Calculations on MnNbTe<sub>4</sub> (P2/m, No. 10) with r2SCAN+rVV10 yield a magnitude of the Nb quadrupole coupling constant of 47.1 MHz and a maximum niobium nuclear quadrupole resonance (NQR) frequency of 7.74 MHz. Calculations on Pr<sub>5</sub>Co<sub>19</sub>B<sub>6</sub> (P6/mmm, No. 191) with r2SCAN meta-GGA yield a Pr 5d partial density of states at the Fermi level per eV per Pr atom of 0.29, a Co 3d partial density of states at the Fermi level per eV per Co atom of 0.63 and a B 2p partial density of states at the Fermi level per eV per B atom of 0.16. With GGA-PBEsol, we obtain for RbVOBr<sub>3</sub>Cl (P1, No. 1) a theoretical density of 3.687 g/cm^3, an average distance from each atom to its closest neighbor of 2.284 Å, a unit-cell parameter a of 4.626 Å, a lattice parameter b of 6.503 Å, a c of 7.246 Å and a mean nearest-neighbour (NN) separation for bromine of 2.429 Å. Calculations on potassium wolframate (C2/m, No. 12) with r2SCAN meta-GGA yield a minimum tungsten–oxygen bond distance d<sub>min</sub> of 1.78 Å and a minimum potassium–oxygen bond distance d<sub>min</sub> of 2.66 Å. With HSE06 hybrid DFT, we obtain for a N<sub>Se</sub>-N<sub>Se</sub> pair in zinc-blende ZnSe (remark: the host may rearrange around N_Se–N_Se(+2)) a total magnetisation (charge state +2) of 0 Bohr magnetons. With r2SCAN meta-GGA, we obtain for Ba<sub>3</sub>Ca<sub>4</sub>Au<sub>4</sub> (Immm, No. 71) a product of resistivity and electron mean free path along the least favourable axis of 31.4 ×10⁻¹⁶ Ω m². Calculations on Li<sub>3</sub>Zn (I4/mmm, No. 139) with PET-OMAD-S (machine-learned potential) (remark: without LO-TO splitting) yield a highest Γ-point phonon frequency of 396 cm-1. Calculations on CaCu<sub>2</sub>SiS<sub>4</sub> (I-42m, No. 121) with DFT-LDA yield a Debye characteristic temperature from elastic data of 261.6 K.